{"formula": "UTaB4", "sg": "P6/mmm", "xc": "DFT (r2SCAN)", "perceptual lightness L*": 79, "CIELAB a*": 1, "colour coordinate C* (CIELAB)": 2}
{"formula": "Ba2LaTaO6", "sg": "C2/m", "xc": "DFT (r2SCAN)", "crystal density [g/cm³]": 7.08, "E_compound − E_competing phases [meV/atom]": -33, "cohesive energy E_c [eV per atom]": 6.66}
{"formula": "MgAl2Se4", "sg": "Cmmm", "xc": "r2SCAN+rVV10", "bulk modulus B_0 [GPa]": 60}
{"formula": "Ti3VRh2", "sg": "Cmmm", "xc": "DFT (r2SCAN)", "ρλ along the worst axis [×10⁻¹⁶ Ω m²]": 37.9}
{"formula": "Sr3PtSn3", "sg": "C2/m", "xc": "DFT (r2SCAN)", "crystal density [g/cm³]": 6.37, "E_compound − E_competing phases [meV/atom]": 14, "cohesive energy E_c [eV per atom]": 3.82, "electronic density of states at the Fermi level N(E_F) [per eV per atom]": 0.33}
{"formula": "CsSrNbO4", "sg": "P21/m", "xc": "r2SCAN + spin-orbit coupling", "bandgap (r2SCAN, SOC included) [eV]": 4.78}
{"formula": "C4H8ClLiO2", "sg": "P212121", "xc": "r2SCAN+rVV10", "B/G ratio": 1.89, "longitudinal sound velocity v_L [km s⁻¹]": 4.08, "speed of sound (transverse waves) [km s⁻¹]": 2.28, "Debye sound velocity v_D [km s⁻¹]": 2.53, "Debye temperature (Θ_D) [K]": 358, "minimum lattice contribution to the thermal conductivity [W/m-K]": 1.1}
{"formula": "Eu2W3O12", "sg": "C2/c", "case": "(010) surface, outermost layer 4 O, subsurface 2 O", "xc": "DFT (r2SCAN)", "magnetization integrated within the sphere around each topmost Eu atom [Bohr magnetons]": 5.95}
{"formula": "Mo15Se19", "sg": "P63/m", "case": "neutral Mo vacancy, site 12i at 0.18 0.68 0.13, Mo-rich", "xc": "DFT (r2SCAN)", "formation energy before relaxation [eV]": 2.70, "total magnetic moment change ΔM [Bohr magnetons]": 0.0}
{"formula": "C4H20B4Cl2P2O6", "sg": "P-1", "xc": "DFT (LDA)", "remark": "doubtful", "effective mass of electrons [m_0]": 8.48}
{"formula": "BiMn2OsO8", "sg": "Cmmm", "case": "189Os nuclear gamma resonance (NGR) spectrum", "xc": "DFT (r2SCAN)", "osmium isomer shift δ_IS (rel. to Ir-189 source) [mm/s]": -0.65}
{"formula": "YRuP", "sg": "P-62m", "xc": "DFT (r2SCAN)", "optical absorption per unit volume of a small spherical particle in water between 400 and 700 nm [μm²/μm³]": 12, "optical absorption per unit volume of a small spherical particle in water between 700 and 1350 nm [μm²/μm³]": 5.6}